Calculated properties

At the r2SCAN+rVV10 with HSE06 band edges level, Sb incorporated on the As sublattice (Sb_{As}) in zinc-blende InAs (#216) (in the growth that favours it most) shows a formation energy for EF in the middle of the band gap of 0.18 eV. According to r2SCAN+U, the (110) face of nickel oxide (Ni5O8) (#12) (O termination above O and Ni) has an E_surf of 1.2 J m⁻². At the r2SCAN level, HfCuPb (Pnma) (-2% biaxial strain in the (100) plane) shows a volume per atom of 19 Å³/atom. According to r2SCAN, indium osmium oxide (InOsO4) (#14) has an average electron effective mass of 1.50 mₑ. According to r2SCAN, the Ba-Au-In compound BaAu4In (#12) has a ρλ along the worst axis of 29.5 ×10⁻¹⁶ Ω m². At the PBEsol level, barium osmium bismuth oxide (Ba2OsBiO6) (#148) (remark: not the ground state) shows a frequency of the lowest Γ-point optical mode (negative values denote imaginary frequencies) of 42.24 cm-1. At the HSE06 with spin–orbit coupling level, free carriers (electrons) in BaCuSF (#129) shows a Seebeck coefficient α for a doping density of 1e+18/cm³ at 900 K of -569 μV K⁻¹, a Seebeck coefficient α for a doping density of 1e+19/cm³ at 900 K of -372 μV K⁻¹, a Seebeck coefficient α for a doping density of 1e+20/cm³ at 900 K of -184 μV K⁻¹ and a Seebeck coefficient α for a doping density of 1e+21/cm³ at 900 K of -74 μV K⁻¹. At the r2SCAN+rVV10 level, cesium rubidium phosphide (CsRb4P4) (#12) shows a ΔE to next VB (same spin) of 0.55 eV. According to r2SCAN, barium aluminum oxide (Ba2Al6O11) (#58) has a volume per atom of 13 Å³/atom. At the r2SCAN level, antiperovskite Y3TlC shows a minimum yttrium–carbon bond distance d_min of 2.46 Å and a minimum yttrium–thallium bond distance d_min of 3.47 Å. At the r2SCAN+rVV10 with HSE06 band edges level, Se on Al's site in AgAlSiSe4 (I-4) (in the growth that favours it most) (remark: further charges may be stable) shows a formation energy for EF in the middle of the band gap of 1.25 eV. At the r2SCAN level, the AlMo/a-HfO2 interface (remark: a learned potential made the glass) shows a workfunction of the detached gate metal of 4.13 eV and a work of separation with slabs frozen at the interface geometry of 2.13 J m⁻².